Simulation summary

crystal & symmetry & system & theory & remark & result \\
\hline
Fe4Mn8Y (20-1) surface & Cm, #8 & top layer 2 Mn, then Mn and, on the other side, top layer YFe2, then 2 Mn, Mn and Mn & r²SCAN & - & γ_avg 1.91 J/m²; half the trace of the mean surface stress tensor (tensile positive) 1.2 N/m \\
C6CaLa2 & P21/c, #14 & - & r²SCAN & - & K0 86 GPa \\
glassy Ta–O (28.6 at.% Ta and 71.4 at.% O) & - & oxygen monovacancy (V_O), site-to-site average & r²SCAN & the same calculation in HSE06 failed its lab check; a learned potential made the glass & (+2/+1) double donor level above the valence band 3.56 eV; (+1/0) donor level above the valence band 3.43 eV; (0/-1) acceptor level above the valence band 3.89 eV; (-1/-2) double acceptor level above the valence band 3.76 eV; (+2/0) transition level above the valence band 3.50 eV; (+1/-1) transition level above the valence band 3.66 eV \\
GaN (gallium mononitride) & - & pair made of oxygen at the nitrogen position and interstitial fluorine (O_N–F_i) & HSE06 & O_N–F_i(+2) can rearrange into a lower defect & total spin moment for q = +2 0 Bohr magnetons \\